DFT results

| Compound | Symmetry | Theory | Result |
|---|---|---|---|
| ordered SbTeI0.75Cl0.25 | Cm, no. 8 | r2SCAN+D3(BJ) | unit cell volume (24 atoms) 858.2 Å³ |
| Ge2HfO8Sn | I-4m2, no. 119 | MACE-MPA-0 (machine-learned potential) | volume of the unit cell 284.8 Å³; number of atoms in the cell 24; volume per atom 11.87 Å³ |
| Bi4PtRh3 | P2/m, no. 10 | r2SCAN meta-GGA | unit cell volume (8 atoms) 172.0 Å³ |
| PdSnU | P63/mmc, no. 194 | DFT (PBEsol) | volume of the conventional unit cell 118.6 Å³; number of formula units Z 2 |